Compound & Space group & Theory & Result \\
\hline
AgNi$_7$ & No. 42 & PBEsol+DMFT & electronic heat capacity coefficient γ 218.24 mJ/(mol K²) \\
In$_2$Pd$_3$Ba & No. 191 & r²SCAN & energy above hull 16 meV/atom; cohesive energy 3.88 eV/atom; states at Fermi level 0.26 per eV per atom; unenhanced Sommerfeld coefficient 3.66 mJ/(mol K²); density 8.63 g/cm³ \\
HfCu4Zn & F-43m & r²SCAN & energy above hull 0.0 meV/atom; cohesive energy 4.07 eV/atom; states at Fermi level 0.15 per eV per atom; unenhanced Sommerfeld coefficient 2.10 mJ/(mol K²); density 10.31 g/cm³; formation energy with spin-orbit coupling -0.169 eV/atom \\
Ir$_3$CoFe & No. 160 & r²SCAN & energy above hull 81 meV/atom; cohesive energy 6.17 eV/atom; states at Fermi level 0.95 per eV per atom; unenhanced Sommerfeld coefficient 11.25 mJ/(mol K²); density 17.27 g/cm³; formation energy with spin-orbit coupling -0.025 eV/atom \\
Ni$_6$NbTe$_2$ & No. 107 & r²SCAN & energy above hull 53 meV/atom; cohesive energy 4.50 eV/atom; states at Fermi level 0.56 per eV per atom; unenhanced Sommerfeld coefficient 11.97 mJ/(mol K²); density 8.72 g/cm³; formation energy with spin-orbit coupling -0.176 eV/atom \\
LaIr4Zn & P-6m2 & r²SCAN & energy above hull 0.0 meV/atom; cohesive energy 6.15 eV/atom; states at Fermi level 0.72 per eV per atom; unenhanced Sommerfeld coefficient 10.20 mJ/(mol K²); density 15.33 g/cm³; formation energy with spin-orbit coupling -0.507 eV/atom \\
Ni$_2$LaSi & No. 166 & r²SCAN & vibrational entropy (50 K) 14.0 J/(mol K); vibrational entropy (100 K) 44.8 J/(mol K); vibrational entropy (200 K) 95.6 J/(mol K); vibrational entropy (298 K) 131.2 J/(mol K); vibrational entropy (600 K) 198.0 J/(mol K); vibrational entropy (1000 K) 248.4 J/(mol K) \\
TaMoO4 & Cmmm & PBEsol+DMFT & electronic heat capacity coefficient γ 20.544 mJ/(mol K²) \\
AgPd$_7$P$_2$ & No. 139 & r²SCAN & energy above hull 53 meV/atom; cohesive energy 4.22 eV/atom; states at Fermi level 0.46 per eV per atom; unenhanced Sommerfeld coefficient 10.8 mJ/(mol K²); density 9.93 g/cm³ \\
MgCdSeS & P3m1 & r²SCAN+rVV10 & isochoric heat capacity (50 K) 30.4 J/(mol K); isochoric heat capacity (100 K) 58.8 J/(mol K); isochoric heat capacity (200 K) 84.4 J/(mol K); isochoric heat capacity (298 K) 92.4 J/(mol K); isochoric heat capacity (600 K) 97.6 J/(mol K); isochoric heat capacity (1000 K) 99.2 J/(mol K) \\
Ni$_5$Co & No. 189 & PBEsol+DMFT & electronic heat capacity coefficient γ 142.14 mJ/(mol K²) \\
Dy$_2$O$_2$CN$_2$ & No. 164 & r²SCAN & isochoric heat capacity (50 K) 21.7 J/(mol K); isochoric heat capacity (100 K) 58.1 J/(mol K); isochoric heat capacity (200 K) 103.6 J/(mol K); isochoric heat capacity (298 K) 126.7 J/(mol K); isochoric heat capacity (600 K) 153.3 J/(mol K); isochoric heat capacity (1000 K) 164.5 J/(mol K) \\